Computed values

When Fe2F5 in C2/c, #15 is calculated with GGA-PBE, the unit-cell volume is 352.5 Å³, the number of formula units Z is 4 and the volume per atom is 12.59 Å³.
When UB4 (uranium tetraboride) in P4/mbm, #127 is calculated with vdW-DF-cx, the unit-cell volume is 193.2 Å³, the number of formula units Z is 4 and the volume per atom is 9.660 Å³.